DFT results

* ordered PSe0.5S0.5 (#40): r2SCAN+D4 volume of the unit cell 1060 Å³, number of atoms in the cell 32, volume per atom 33.13 Å³